Calculated properties

With a learned potential, we obtain for non-crystalline Sb23Se71Si6 (remark: the network and its density may be an artifact of the potential) a specific mass of 4.678 g/cm^3 and an atomic density of 32.851 atoms/nm³. With r²SCAN+rVV10, we obtain for Sr2IrO5 (Pnma) a volumetric mass density of 6.97 g/cm^3, a ΔE vs. competing phases of 4 meV/atom and an atomization energy per atom of 5.34 eV per atom. Calculations on Ba3RhZn2 (Pnma) with r²SCAN yield a volumetric mass density of 5.21 g/cm^3, a ΔE vs. competing phases of 28 meV/atom, an atomization energy per atom of 2.69 eV per atom and a DOS(EF) of 0.77 per eV per atom. Calculations on Ti2HgCdB3 (P-3m1) with r²SCAN+rVV10 yield a volumetric mass density of 8.28 g/cm^3, a ΔE vs. competing phases of 36 meV/atom, an atomization energy per atom of 5.12 eV per atom and a DOS(EF) of 0.28 per eV per atom. With r²SCAN, we obtain for Ni4Pd11ZnSe2 (Pmmm) a volumetric mass density of 10.10 g/cm^3, a ΔE vs. competing phases of 111 meV/atom, an atomization energy per atom of 3.98 eV per atom and a DOS(EF) of 0.73 per eV per atom. With r²SCAN, we obtain for La3ZnSi3 (Cmcm) a volumetric mass density of 5.56 g/cm^3, a ΔE vs. competing phases of 118 meV/atom, an atomization energy per atom of 4.55 eV per atom and a DOS(EF) of 0.49 per eV per atom. Calculations on amorphous Ta61Ge28Bi11 oxide with r²SCAN+rVV10 (remark: a learned potential made the glass) yield a gravimetric density of 6.920 g/cm^3, an elastic modulus (E) of 82.8 GPa, an average cation coordination number of 5.33, an average bond distance of 1.967 Å and a per-atom formation energy of -2.55 eV per atom. With r²SCAN, we obtain for NbZr2TiN2 (Amm2) a volumetric mass density of 6.695 g/cm^3, an average nearest-neighbor distance ⟨dNN⟩ of 2.152 Å, a unit-cell parameter a of 3.186 Å, a lattice constant b of 7.672 Å, a cell length c of 7.129 Å and an avg. NN distance at the Nb site (3 neighbors) of 2.191 Å. Calculations on Pb5SnS3Te3 (P3m1) with r²SCAN yield a volumetric mass density of 7.497 g/cm^3, an average nearest-neighbor distance ⟨dNN⟩ of 3.087 Å, a unit-cell parameter a of 4.403 Å, a cell length c of 21.55 Å and an avg. NN distance at the Sn site (6 neighbors) of 3.059 Å. With r²SCAN+rVV10, we obtain for Ga4SnSb2Te (I-4) a volumetric mass density of 5.50 g/cm^3, a ΔE vs. competing phases of 26 meV/atom and an atomization energy per atom of 3.12 eV per atom. Calculations on amorphous Fe56B35P9 with r²SCAN (remark: a learned potential made the glass) yield a gravimetric density of 6.552 g/cm^3, a mean coordination number ⟨r⟩ of 11.1, an average bond distance of 2.343 Å and a per-atom formation energy of -0.0340 eV per atom. With r²SCAN, we obtain for Ti3CrC (Pm-3m) a volumetric mass density of 4.65 g/cm^3, a ΔE vs. competing phases of 162 meV/atom, an atomization energy per atom of 5.32 eV per atom and a DOS(EF) of 0.62 per eV per atom. Calculations on ordered Sn1.5Si0.5Pb (P3m1) with r²SCAN yield a volumetric mass density of 6.388 g/cm^3, an average nearest-neighbor distance ⟨dNN⟩ of 2.768 Å, a unit-cell parameter a of 4.580 Å, a cell length c of 22.86 Å and an avg. NN distance at the Pb site (4 neighbors) of 2.876 Å. With HSE, we obtain for CaSnO3 (calcium stannate) (P4/mbm) a volumetric mass density of 5.466 g/cm^3, an average nearest-neighbor distance ⟨dNN⟩ of 2.124 Å, a unit-cell parameter a of 5.563 Å, a cell length c of 4.059 Å and an avg. NN distance at the Sn site (6 neighbors) of 2.039 Å. Experimentally, CaSnO3 (perovskite type, Pnma) has a density of 5.572 g/cm³ (X-ray cell volume). With r²SCAN+rVV10, we obtain for Cu2GeTe2Se (Imm2) a volumetric mass density of 6.00 g/cm^3, a ΔE vs. competing phases of 30 meV/atom, an atomization energy per atom of 3.48 eV per atom and a DOS(EF) of 0.20 per eV per atom. Calculations on amorphous Si31Ge7Te62 with r²SCAN+rVV10 (remark: a learned potential made the glass) yield a gravimetric density of 4.438 g/cm^3, an elastic modulus (E) of 18.637 GPa, a mean coordination number ⟨r⟩ of 2.767, an average bond distance of 2.548 Å and a per-atom formation energy of 0.022 eV per atom. With r²SCAN, we obtain for Ti4Mn4N (Pmna) a volumetric mass density of 5.82 g/cm^3, an atomization energy per atom of 4.59 eV per atom and a DOS(EF) of 0.70 per eV per atom. Calculations on Ba2WPN5 (P2_1/m) with r²SCAN yield a volumetric mass density of 5.61 g/cm^3, a ΔE vs. competing phases of 23 meV/atom and an atomization energy per atom of 5.36 eV per atom. With r²SCAN, we obtain for Pd4Ag3Hg (R-3m) a volumetric mass density of 12.08 g/cm^3, a ΔE vs. competing phases of 36 meV/atom, an atomization energy per atom of 3.28 eV per atom and a DOS(EF) of 0.48 per eV per atom. Calculations on Ti2NiB2 (P4/mbm) with r²SCAN yield a volumetric mass density of 5.653 g/cm^3, an average nearest-neighbor distance ⟨dNN⟩ of 2.112 Å, a unit-cell parameter a of 5.504 Å, a cell length c of 3.415 Å and an avg. NN distance at the Ni site (12 neighbors) of 2.502 Å. Calculations on Ba2SrZn9 (R-3m) with r²SCAN yield a volumetric mass density of 5.88 g/cm^3. Calculations on ZnHfO3 (R3c) with r²SCAN yield a volumetric mass density of 8.399 g/cm^3, an average nearest-neighbor distance ⟨dNN⟩ of 2.002 Å, a unit-cell parameter a of 5.283 Å, a cell length c of 14.33 Å and an avg. NN distance at the Hf site (6 neighbors) of 2.091 Å. Calculations on NiSe (nickel selenide) (P4_2/m) with r²SCAN+rVV10 yield a volumetric mass density of 6.82 g/cm^3, a ΔE vs. competing phases of 124 meV/atom, an atomization energy per atom of 4.04 eV per atom and a DOS(EF) of 0.11 per eV per atom. Experimentally, NiSe (phase not stated) has a density of 7.2 g/cm³ (300 K) and a cohesive energy of 3.77 eV per atom (heats of formation). Calculations on non-crystalline Ba0.45Zn0.32Si0.23O1.23 with r²SCAN+rVV10 (remark: a learned potential made the glass) yield a specific mass of 4.93 g/cm^3. Calculations on non-crystalline Si0.82Al0.18OxNy (N/(N+O) = 0.73) with r²SCAN+rVV10 (remark: a learned potential made the glass) yield a specific mass of 2.93 g/cm^3. With r²SCAN, we obtain for FeCo2B (Cmcm) a volumetric mass density of 8.07 g/cm^3, a ΔE vs. competing phases of 63 meV/atom, an atomization energy per atom of 5.27 eV per atom and a DOS(EF) of 0.63 per eV per atom. With r²SCAN, we obtain for Sc6SbSe5 (C2/m) a volumetric mass density of 5.13 g/cm^3, a ΔE vs. competing phases of 41 meV/atom, an atomization energy per atom of 4.96 eV per atom and a DOS(EF) of 0.55 per eV per atom. With rev-vdW-DF2, we obtain for Pt2Ti2MoWS12 (C2) a volumetric mass density of 5.622 g/cm^3, an average nearest-neighbor distance ⟨dNN⟩ of 2.368 Å, a unit-cell parameter a of 12.76 Å, a lattice constant b of 10.27 Å, a cell length c of 5.787 Å and a β (conventional cell) of 116.3 deg. Calculations on Yb2Au3Sn2 (R-3m) with r²SCAN+rVV10 yield a volumetric mass density of 12.75 g/cm^3, a ΔE vs. competing phases of -12 meV/atom, an atomization energy per atom of 4.03 eV per atom and a DOS(EF) of 0.60 per eV per atom. Calculations on NaFePt2 (Pnma) with r²SCAN yield a volumetric mass density of 11.49 g/cm^3, a ΔE vs. competing phases of 241 meV/atom, an atomization energy per atom of 4.38 eV per atom and a DOS(EF) of 0.38 per eV per atom. With r²SCAN+rVV10, we obtain for Li5BiO (Pna2_1) a volumetric mass density of 4.08 g/cm^3, a ΔE vs. competing phases of 18 meV/atom and an atomization energy per atom of 3.12 eV per atom. With r²SCAN, we obtain for KFeS3 (R-3m) a volumetric mass density of 2.968 g/cm^3, an average nearest-neighbor distance ⟨dNN⟩ of 2.417 Å, a unit-cell parameter a of 6.072 Å, a cell length c of 20.10 Å and an average distance from Fe to its 6 nearest neighbors of 2.223 Å.